We ran rev-vdW-DF2 on cubic AlN (#216) and found that its unit cell volume (8 atoms) is 85.01 Å³.
We ran GFN1-xTB (tight binding) on In<sub>6</sub>As<sub>5</sub>Sb (#156) and found that its unit cell volume is 350.1 Å³ and its number of formula units Z is 1.
When Ga<sub>3</sub>AlYSr (#160) is calculated with vdW-DF2, the unit cell volume (hexagonal axes, Z = 3) is 417.7 Å³ and the volume per atom is 23.21 Å³.
When Y<sub>2</sub>CaTe<sub>2</sub>S<sub>2</sub> (#166) is calculated with DFT (PBE), the unit cell volume (hexagonal axes, 21 atoms) is 617.2 Å³.
We ran r2SCAN meta-GGA on Ru<sub>2</sub>LaGe<sub>2</sub> (#139) and found that its unit cell volume (10 atoms) is 188.2 Å³ and its volume per atom is 18.82 Å³.
When Zn<sub>2</sub>Si<sub>2</sub>AsP<sub>2</sub>Sb (#1) is calculated with DFT (PBEsol), the unit cell volume is 170.1 Å³ and the number of atoms in the cell is 8.
We ran r²SCAN+rVV10 on NbMnCdZnO<sub>6</sub> (#1) and found that its unit cell volume is 111.7 Å³, its number of atoms in the cell is 10 and its volume per atom is 11.17 Å³.
We ran PBE+D3(BJ) on MoWS<sub>2</sub>Se<sub>2</sub> (#6) and found that its unit cell volume is 111.3 Å³, its number of atoms in the cell is 6 and its volume per atom is 18.55 Å³.
When Pb<sub>2</sub>TeS (#123) is calculated with DFT (PBEsol), the unit cell volume is 119.8 Å³ and the number of formula units Z is 1.
When InNa<sub>3</sub>I<sub>2</sub>Cl<sub>4</sub> (#2) is calculated with PET-OMAD-S+D3(BJ) (machine-learned potential), the unit cell volume (Z = 1) is 274.2 Å³.
When SnCu<sub>5</sub> (#12) is calculated with PET-OMat-S (machine-learned potential), the unit cell volume (12 atoms) is 163.1 Å³.
We ran r²SCAN+rVV10 on Rb2LiNpS4 (P2/m) and found that its unit cell volume (8 atoms) is 205.5 Å³ and its volume per atom is 25.69 Å³.
We ran r²SCAN+rVV10 on Ni<sub>6</sub>P<sub>2</sub>S (#189) and found that its unit cell volume (9 atoms) is 98.55 Å³.
When Ni<sub>3</sub>Co<sub>3</sub>FeMn (#99) is calculated with DFT (PBEsol), the unit cell volume (8 atoms) is 84.50 Å³ and the volume per atom is 10.56 Å³.
When GaInSSe (#156) is calculated with r²SCAN+D3(BJ), the unit cell volume is 101.5 Å³ and the number of formula units Z is 1.
We ran PBE0 on Fr<sub>2</sub>PI<sub>4</sub>Br (#107) and found that its unit cell volume is 800.2 Å³ and its number of formula units Z is 2.
When Bi2CoSnO6 (Pc) is calculated with r²SCAN+U+rVV10, the unit cell volume (Z = 4) is 524.8 Å³.
We ran MACE-MPA-0 (machine-learned potential) on Mn2ZnGaGe2 (Cmcm) and found that its unit cell volume is 358.9 Å³ and its number of atoms in the cell is 24.
We ran LAK on AlCoRuNb (#216) and found that its unit cell volume (Z = 4) is 232.3 Å³ and its volume per atom is 14.52 Å³.
When MgCdGe2P4 (I-4) is calculated with PET-OMat-S (machine-learned potential), the unit cell volume is 364.8 Å³, the number of formula units Z is 2 and the volume per atom is 22.80 Å³.
We ran r2SCAN meta-GGA on BaSnF4 (R-3m) and found that its unit cell volume (hexagonal axes, 18 atoms) is 325.4 Å³.
We ran DFT (PBEsol) on Mo<sub>3</sub>Ta (#71) and found that its unit cell volume (8 atoms) is 126.6 Å³ and its volume per atom is 15.83 Å³.
We ran r²SCAN+rVV10 on PbFCl-type CaHCl (#129) and found that its unit cell volume (6 atoms) is 98.28 Å³.
We ran r²SCAN+rVV10 on Ba<sub>2</sub>SrO<sub>6</sub> (#71) and found that its unit cell volume is 278.1 Å³ and its number of formula units Z is 2.